- PbTi2O5 [C2], at the lattice parameters of BaTi2O5: MACE-MPA-0 (machine-learned potential) frequency of the lowest Γ-point optical mode (negative values denote imaginary frequencies) -34.33 cm⁻¹
- VCu7 [Fm-3m]: PET-OMat-S (machine-learned potential) frequency of the lowest Γ-point optical mode (negative values denote imaginary frequencies) 92.78 cm⁻¹
- AlB2-type ZrB2 [P6/mmm], ε_[1-100] = -1.6%, uniaxial: HSE06 frequency of the lowest Γ-point optical mode (negative values denote imaginary frequencies) 466.4 cm⁻¹
- LaCuAl2Ga [I4mm], (001) plane strained biaxially by +3%, remaining dimensions unchanged: PBEsol frequency of the lowest Γ-point optical mode (negative values denote imaginary frequencies) 96.09 cm⁻¹